Computed values

NO2Cl (P212121, #19)
functional: r2SCAN+D4
unit cell volume: 291.0 Å³
number of atoms in the cell: 16
volume per atom: 18.19 Å³